{"compound": "zinc-blende ZnS", "space_group": "F-43m, No. 216", "system": "S_Zn center", "method": "hybrid DFT (HSE06)", "luminescence band width at 300 K for capture of a hole by the defect with charge -1 [eV]": 0.62}
{"compound": "Na3AgO2", "space_group": "Ibam", "system": "C on O's site", "method": "r2SCAN with HSE06 band edges", "full width at half maximum of the emission band at 300 K for electron capture at charge +1 [eV]": 0.59}
{"compound": "In2Te3", "space_group": "I41md", "system": "Sb on Te's site, site 8b at 0 0.24 0.23", "method": "r2SCAN+rVV10 with HSE06 band edges", "full width at half maximum of the emission band at 300 K for electron capture at charge 0 [eV]": 0.31}
{"compound": "SrGeTeO6", "space_group": "P312, No. 149", "system": "Ge_Te center", "method": "r2SCAN with HSE06 band edges", "remark": "further charges may be stable", "full width at half maximum of the emission band at 300 K for electron capture at charge -1 [eV]": 0.70}
{"compound": "In6S7", "space_group": "P21/m", "system": "P on S's site, site 2e at 0.24 0.25 0.23", "method": "r2SCAN with HSE06 band edges", "remark": "further charges may be stable", "full width at half maximum of the emission band at 300 K for electron capture at charge 0 [eV]": 0.29}
{"compound": "zirconia", "space_group": "Pca21, No. 29", "system": "Ta_Zr center", "method": "hybrid DFT (HSE06)", "luminescence band width at 300 K for capture of a hole by the defect with charge 0 [eV]": 0.67}
{"compound": "Ga3AlP4", "space_group": "I-42m, No. 121", "system": "P_Al center", "method": "r2SCAN with HSE06 band edges", "full width at half maximum of the emission band at 300 K for electron capture at charge +2 [eV]": 0.30}
{"compound": "8H-silicon carbide", "system": "Al_Si center, on the 2b lattice site, (x, y, z) = (1/3, 2/3, 0.75)", "method": "hybrid DFT (HSE06)", "remark": "further charges may be stable", "full width at half maximum of the emission band at 300 K for electron capture at charge 0 [eV]": 0.43}
{"compound": "Mg3Al2Si3O12", "space_group": "Ia-3d", "system": "Mg on Al's site", "method": "r2SCAN with HSE06 band edges", "remark": "further charges may be stable", "full width at half maximum of the emission band at 300 K for electron capture at charge 0 [eV]": 0.99}
{"compound": "Al4GeO8", "space_group": "C2/m, No. 12", "system": "Ga_Ge center", "method": "r2SCAN with HSE06 band edges", "remark": "further charges may be stable", "full width at half maximum of the emission band at 300 K for electron capture at charge 0 [eV]": 0.79}
{"compound": "anatase (titanium dioxide)", "system": "Zn_i center", "method": "DD-RSH-CAM", "remark": "further charges may be stable", "luminescence band width at 300 K for capture of a hole by the defect with charge +1 [eV]": 0.72}
{"compound": "Sr3B6O11F2", "space_group": "P21, No. 4", "system": "V_F center, Wyckoff position 2a (0.34, 0.44, 0.9)", "method": "r2SCAN with HSE06 band edges", "remark": "further charges may be stable", "luminescence band width at 300 K for capture of a hole by the defect with charge 0 [eV]": 0.65}